Zr4GaSnN2 (P-6m2)
functional: PBEsol
near-Fermi-level density of states (DOS, window half-width ≈ 0.2 eV): 0.440 states/eV per atom
isotropic shear modulus μ (Hill approximation): 87.96 GPa
E_Hill: 222.1 GPa
elastic stiffness c11: 258.6 GPa
elastic stiffness c12: 91.70 GPa
elastic stiffness c13: 111.2 GPa

MgCdZn2Te4 (I-42m), (110) surface, ending in Zn2Te2 over MgCdTe2, from the bulk band edges
functional: HSE06
VBM depth below vacuum: 5.9 eV